Task: estimate the DFT (r2SCAN) result for Mn2Au8Al in C2/m.
Answer: E_hull 34 meV atom⁻¹, cohesive energy of the solid 3.63 eV per atom, DOS at EF 0.27 per eV per atom, γ_bare 6.9 mJ/(mol K²), ρ 15.34 g/cm3 and DFT+SOC formation energy -0.240 eV per atom